Calculated properties

La6NiI10 (lanthanum nickel iodide) [P-1, triclinic] by r2SCAN+rVV10 → crystallographic density D_x 5.12 g/cc, E_hull (compound itself excluded from the hull) 33 meV atom⁻¹, atomization energy per atom 4.11 eV atom⁻¹
Br1 H2 Mg1 P1 [P222_1, orthorhombic] by r²SCAN → crystallographic density D_x 2.01 g/cc, E_hull (compound itself excluded from the hull) 25 meV atom⁻¹, atomization energy per atom 2.87 eV atom⁻¹
As1 O3 Sb1 [P2_1/c, monoclinic] by r²SCAN → crystallographic density D_x 4.82 g/cc, atomization energy per atom 4.14 eV atom⁻¹
Fe2 H1 O4 [C2/m, monoclinic] by r2SCAN+U → crystallographic density D_x 4.67 g/cc, electronic DOS g(E_F) 0.096 per eV per atom